1. Zr(C2O4)(OH)2 (space group C2/c), at 300 K: r2SCAN meta-GGA frequency below which phonons contribute 50% of κ_L in 100 nm grains 80 1/cm, frequency below which phonons contribute 90% of κ_L in 100 nm grains 214 1/cm
2. Ti5S2 (space group C2/c, #15): r2SCAN meta-GGA second-order elastic constant C44 75.1 GPa, second-order elastic constant C55 65.1 GPa, second-order elastic constant C66 53.9 GPa, second-order elastic constant C15 -1.5 GPa, second-order elastic constant C25 11.3 GPa, second-order elastic constant C35 2.4 GPa